Computed values

We ran DFT (r2SCAN) on Mn2IrSi in F-43m and found that its largest spin moment within a sphere is 3.52 μB.
When a MgGeP₂(001)/AlInP₂(001) [zincblende (100)] junction, lattice match 2 is calculated with hybrid DFT (HSE06) (remark: not checked against measurements), the valence offset (film less substrate) is 0.02 eV and the conduction offset (film less substrate) is -0.08 eV.
We ran DFT (r2SCAN) on CrNb2Se4 in C2/m and found that its interband ε2 (3 eV) is 11 and its interband ε2 (5 eV) is 11.
When trigonal C₅V₆ is calculated with DFT (PBEsol), the superconducting temperature at other mu star (0.10) is 0.59 K and the superconducting temperature at other mu star (0.16) is 0.00 K.
We ran DFT (r2SCAN) on ordered In₀.₈Ga₀.₂Sb₀.₆As₀.₄ in R3m, no. 160 and found that its volume is 31.2 Å³ per atom.
When NaLiBe2F6 in C2/c is calculated with DFT (r2SCAN), the field gradient Vzz (Na) is 0.77 ×10²¹ V/m², the field gradient's asymmetry (Na) is 0.25, the quadrupole coupling size (Na) is 1.94 MHz, the highest NQR line (Na) is 0.979 MHz, the field gradient Vzz (Li) is -0.189 ×10²¹ V/m² and the field gradient's asymmetry (Li) is 0.12.
We ran r2SCAN+rVV10 with HSE06 band edges on AgCoO₂(101̄0) with a hexagonal NbN(101̄0) overlayer (remark: this method failed a lab check: a barrier's change between two metals on one substrate) and found that its electron barrier is 1.26 eV and its hole barrier is 1.54 eV.
When As₂Ga₃N in I4̄m2, no. 119 (+1.5% biaxial strain in the (001) plane) is calculated with DFT (PBEsol), the lowest optical phonon at the zone centre (negative if imaginary) is 66.11 cm⁻¹.
We ran r2SCAN+rVV10 on C₈H₁₈N₄O₅ in C2, no. 5 and found that its nearest neighbours (H–O) is 0.98 Å, its nearest neighbours (H–N) is 1.02 Å, its nearest neighbours (C–H) is 1.09 Å, its nearest neighbours (C–O) is 1.27 Å, its nearest neighbours (C–N) is 1.31 Å and its nearest neighbours (O–N) is 1.44 Å.
When 119Sn Mössbauer spectroscopy of AgK₃Se₈Sn₃ in P4/nbm, no. 125 is calculated with r2SCAN+rVV10, the mean isomer shift against CaSnO3 or SnO2 is 1.63 mm/s.
We ran DFT (r2SCAN) on a selenium atom occupying a nitrogen lattice site (Se(N)) in pyrite-type GeN₂ (1 in 16) and found that its substitution energy is 6.33 eV.
When TiH2 on AlN(10-10) is calculated with r2SCAN with HSE06 band edges (remark: this method failed its lab check), the electron barrier is 2.40 eV and the hole barrier is 3.21 eV.
When Al₆S₃Se₂Te in P3m1, no. 156 is calculated with MACE-MPA-0+D3(BJ) (machine-learned potential), the volume is 23.8 Å³ per atom.
When As₂BaNiRu in I4̄m2, no. 119 is calculated with DFT (r2SCAN) (remark: metallic, and in good metals electrons carry most of the heat), the bulk over shear modulus is 2.19, the longitudinal sound speed is 4.05 km/s, the transverse sound speed is 2.16 km/s, the mean sound speed is 2.41 km/s, the Debye temperature is 261 K and the minimum lattice thermal conductivity is 0.62 W/(m K).
We ran DFT (r2SCAN) on B₃V₂ in Cmcm, no. 63 and found that its highest phonon energy is 120 meV.
We ran hybrid DFT (HSE06) on Cl₂OPd₂(101) surface in I4₁/amd, no. 141 (Cl termination above O, from the bulk band edges) and found that its surface ionization energy is 6.98 eV.
We ran DFT (r2SCAN) on Ba₃Er₄O₉ in R32, no. 155 and found that its isochoric specific heat at 298 K is 0.279 J/(g K).
When mobile holes (h⁺) in elpasolite F₆K₂NaY is calculated with r2SCAN with spin–orbit coupling (remark: The holes are so heavy that they may hop rather than move in bands, which the calculation assumes), the Seebeck coefficient at 600 K (doping 1e+18 per cm³) is 875 μV/K, the Seebeck coefficient at 600 K (doping 1e+19 per cm³) is 676 μV/K, the Seebeck coefficient at 600 K (doping 1e+20 per cm³) is 478 μV/K and the Seebeck coefficient at 600 K (doping 1e+21 per cm³) is 278 μV/K.
When MoNiPdPt in P4mm, no. 99 is calculated with DFT (r2SCAN), the field gradient Vzz (Mo) is 2.83 ×10²¹ V/m², the field gradient's asymmetry (Mo) is 0.00, the quadrupole coupling size (Mo) is 1.51 MHz, the highest NQR line (Mo) is 0.452 MHz, the field gradient Vzz (Ni) is 1.14 ×10²¹ V/m² and the field gradient's asymmetry (Ni) is 0.00.
When Sc6RuAl in I4/mmm is calculated with DFT (r2SCAN), the electrons outside the atoms per formula unit is 0.19.
We ran DFT (r2SCAN) on GaGe₅Y₈ in I4̄, no. 82 and found that its mean Bader basin volume (Y) is 17.3 Å³, its mean Bader basin volume (Ga) is 34.7 Å³ and its mean Bader basin volume (Ge) is 35.0 Å³.
We ran hybrid DFT (HSE06) on 1:2 ordered perovskite Ba₃MgNb₂O₉ and found that its computed least direct gap is 4.57 eV.
We ran r2SCAN+rVV10 shifted to the HSE06 gap on LiSr2YTe4 in P2/m and found that its refractive index at long wavelengths is 2.54, its electronic permittivity is 6.47, its refractive index at 589 nm is 2.82, its birefringence at long wavelengths is 0.077, its birefringence at 589 nm is 0.129 and its onset of direct absorption at 1 per μm is 2.67 eV.
When a film of GaSb(110) on GeS(100) is calculated with r2SCAN+rVV10, the work of separation is 0.28 J/m², the shortest distance across is 3.38 Å and the interface dipole is -0.13 eV.
When CFeMgSc₂ in P4/mmm, no. 123 is calculated with DFT (r2SCAN), the states at the Fermi level is 0.32 per eV per atom.
When In₂Se₅Sn in P1, no. 1 is calculated with r2SCAN and r2SCAN+rVV10 (remark: signs depend on the cell's orientation), the ions' part of the Pockels coefficient (r22) is 3.62 pm/V, the ions' part of the Pockels coefficient (r13) is 3.10 pm/V, the ions' part of the Pockels coefficient (r51) is 3.01 pm/V, the ions' part of the Pockels coefficient (r32) is -2.31 pm/V, the ions' part of the Pockels coefficient (r31) is -1.15 pm/V and the ions' part of the Pockels coefficient (r43) is -1.33 pm/V.
When BaHgS₂ in Pmc2₁, no. 26 is calculated with r2SCAN+rVV10 shifted to the HSE06 gap, the refractive index at 589 nm (along a) is 2.98, the refractive index at 589 nm (along b) is 2.79 and the refractive index at 589 nm (along c) is 2.86.
We ran r2SCAN+U on MnO₆Sn₂ in P4₂/mnm, no. 136 and found that its formation energy is -1.89 eV per atom.
We ran DFT (r2SCAN) on Ge₂Ni₂Sm in I4/mmm, no. 139 and found that its bulk modulus is 126 GPa.
When Ni₂RuW in P4/mmm, no. 123 is calculated with HISS, the density of states within about 0.4 eV of the Fermi level is 0.491 states/eV per atom.
We ran r2SCAN+rVV10 on ordered In₀.₂₅Ga₀.₇₅Sb₀.₇₅As₀.₂₅ in P6₃mc, no. 186 and found that its density is 5.60 g/cm³, its energy above competing phases is 53 meV/atom and its cohesive energy is 3.11 eV/atom.
We ran DFT (r2SCAN) on BeCsF₃ in Pnma, no. 62 and found that its elastic constant (C44) is 0.2 GPa, its elastic constant (C55) is 7.3 GPa and its elastic constant (C66) is 23.5 GPa.